Task: estimate the r2SCAN+rVV10 result for Pd7InAs2 (I4/mmm, no. 139).
Answer: unit cell volume (Z = 2) 323.8 Å³

Task: estimate the r2SCAN result for Zr5MnTl3 (P63/mcm, no. 193).
Answer: unit cell volume (18 atoms) 396.9 Å³ and volume per atom 22.05 Å³

Task: estimate the PET-OMat-S (machine-learned potential) result for LiPSe2 (Cc).
Answer: unit cell volume (16 atoms) 351.4 Å³

Q: What does r2SCAN+rVV10 give for NaTlO (I4/m, no. 87)?
A: The unit cell volume (24 atoms) is 487.4 Å³.

Q: What does r2SCAN give for Fe2Co (I4/mmm)?
A: The unit cell volume (6 atoms) is 69.07 Å³.

Q: What does r2SCAN give for SrGa2Sn3 (Pnma, no. 62)?
A: The unit cell volume (Z = 4) is 667.0 Å³ and the volume per atom is 27.79 Å³.

Task: estimate the PBEsol result for InAl2N3 (I-4m2).
Answer: unit cell volume 143.5 Å³ and number of atoms in the cell 12

Q: What does PBE give for InSbSe4 (Cmmm, no. 65)?
A: The unit cell volume (Z = 2) is 360.7 Å³.